Calculated properties

Mg2NbN3 (space group Cmcm) / DFT-r2SCAN / cell volume: 501.1 Å³ / number of formula units Z: 8
ScAlGa2O6 (space group R3) / AM05 / cell volume V (hexagonal axes): 297.7 Å³ / number of atoms in the cell: 30